Al8BeO16Zn3 [P-4m2, No. 115] / r2SCAN meta-GGA / energy gain upon hole self-trapping 0.42 eV / ε_STH − ε_VBM 1.03 eV